First-principles data

[r²SCAN] SrNi12B6 (R-3m): percentage change in lattice constant a for a volume change of 1% = 0.34, percent c-axis strain at 1% volumetric strain = 0.32
[HSE] MgZn7O8 (Cm): calculated electronic band gap E_g with SOC included = 2.81 eV
[r²SCAN+rVV10] non-crystalline In0.38Sn0.35Zn0.27O1.54 (remark: a learned potential made the glass): density ρ = 6.527 g/cm^3, E = 111.277 GPa, cation coordination number (mean) = 5.357, average bond distance = 2.085 Å, formation energy = -1.724 eV/atom
[r²SCAN] YGa2Cu3O6 (C2/m) (remark: doubtful): hole eff. mass (directional harmonic avg.) = 2.627 mₑ